At the r2SCAN+rVV10 level, lithium thallium neptunium telluride (Li2Tl2NpTe4) [C2/m] shows a 5s orbital population per Te atom (occupied states) of 1.7, a DOS-weighted average of E − E_VBM over occupied Te 5s states of -9.96 eV, a 5p orbital population per Te atom (occupied states) of 4.5 and a DOS-weighted average of E − E_VBM over occupied Te 5p states of -1.42 eV.

According to r2SCAN+U+rVV10, V(C4O4)F·2H2O [P21/c] has a 3d orbital population per V atom (occupied states) of 3.0, a DOS-weighted average of E − E_VBM over occupied V 3d states of -2.49 eV, a 1s orbital population per H atom (occupied states) of 0.4, a DOS-weighted average of E − E_VBM over occupied H 1s states of -8.77 eV, a 2p orbital population per C atom (occupied states) of 2.2 and a DOS-weighted average of E − E_VBM over occupied C 2p states of -6.26 eV.

According to r2SCAN meta-GGA, Mo2YGe2C [P4/mmm] has a 4p orbital population per Ge atom (occupied states) of 2.8, a germanium 4p band centre (filled states only, Fermi level at zero) of -3.75 eV, a 2p orbital population per C atom (occupied states) of 3.1 and a carbon 2p band centre (filled states only, Fermi level at zero) of -4.34 eV.

According to r2SCAN meta-GGA, the Ta-Ni-Cu compound TaNiCu [P-6m2] has a 5d orbital population per Ta atom (occupied states) of 4.2, a tantalum 5d band centre (filled states only, Fermi level at zero) of -2.54 eV, a 3d orbital population per Ni atom (occupied states) of 8.8, a nickel 3d band centre (filled states only, Fermi level at zero) of -1.86 eV, a 3d orbital population per Cu atom (occupied states) of 9.6 and a copper 3d band centre (filled states only, Fermi level at zero) of -3.39 eV.

According to r2SCAN+U, CsMnCl3·2H2O [Pcca] has a 5p orbital population per Cs atom (occupied states) of 6.0, a DOS-weighted average of E − E_VBM over occupied Cs 5p states of -6.80 eV, a 3d orbital population per Mn atom (occupied states) of 5.2, a DOS-weighted average of E − E_VBM over occupied Mn 3d states of -2.21 eV, a 2p orbital population per O atom (occupied states) of 5.0 and a DOS-weighted average of E − E_VBM over occupied O 2p states of -4.91 eV.

At the r2SCAN meta-GGA level, the Zr-Ni-Zn compound Zr2Ni2Zn3 [C2/m] shows a 4d orbital population per Zr atom (occupied states) of 3.5, a zirconium 4d band centre (filled states only, Fermi level at zero) of -2.17 eV, a 3d orbital population per Ni atom (occupied states) of 8.9, a nickel 3d band centre (filled states only, Fermi level at zero) of -2.23 eV, a 3d orbital population per Zn atom (occupied states) of 9.9 and a zinc 3d band centre (filled states only, Fermi level at zero) of -7.43 eV.

According to r2SCAN meta-GGA, Co2SnP [Pmmn] has a 3p orbital population per P atom (occupied states) of 3.6 and a phosphorus 3p band centre (filled states only, Fermi level at zero) of -5.39 eV.

According to r2SCAN meta-GGA, tantalum molybdenum gallium carbide (TaMoGaC) [P-3m1] has a 5d orbital population per Ta atom (occupied states) of 3.9, a tantalum 5d band centre (filled states only, Fermi level at zero) of -3.78 eV, a 4d orbital population per Mo atom (occupied states) of 5.2, a molybdenum 4d band centre (filled states only, Fermi level at zero) of -3.54 eV, a 4s orbital population per Ga atom (occupied states) of 1.1 and a gallium 4s band centre (filled states only, Fermi level at zero) of -6.95 eV.

At the r2SCAN+U level, Rb2Mn(SeO4)2·6H2O [P21/c] shows a 4p orbital population per Se atom (occupied states) of 1.4, a DOS-weighted average of E − E_VBM over occupied Se 4p states of -6.45 eV, a 2p orbital population per O atom (occupied states) of 5.0 and a DOS-weighted average of E − E_VBM over occupied O 2p states of -4.14 eV.

At the r2SCAN+rVV10 level, C11H11N3O [P21] shows a 2p orbital population per C atom (occupied states) of 2.7, a DOS-weighted average of E − E_VBM over occupied C 2p states of -5.31 eV, a 1s orbital population per H atom (occupied states) of 0.6, a DOS-weighted average of E − E_VBM over occupied H 1s states of -6.42 eV, a 2p orbital population per O atom (occupied states) of 4.7 and a DOS-weighted average of E − E_VBM over occupied O 2p states of -3.80 eV.

At the r2SCAN meta-GGA level, the Ba-Sr-Zn compound Ba2SrZn3 [P4/mmm] shows a 5p orbital population per Ba atom (occupied states) of 6.0, a barium 5p band centre (filled states only, Fermi level at zero) of -14.05 eV, a 3d orbital population per Zn atom (occupied states) of 10 and a zinc 3d band centre (filled states only, Fermi level at zero) of -7.21 eV.

At the r2SCAN meta-GGA level, lanthanum cobalt rhodium arsenide (La2CoRh3As4) [P-4m2] shows a 5d orbital population per La atom (occupied states) of 2.2, a lanthanum 5d band centre (filled states only, Fermi level at zero) of -2.73 eV, a 4f orbital population per La atom (occupied states) of 0.2, a lanthanum 4f band centre (filled states only, Fermi level at zero) of -1.83 eV, a 3d orbital population per Co atom (occupied states) of 7.8 and a cobalt 3d band centre (filled states only, Fermi level at zero) of -2.13 eV.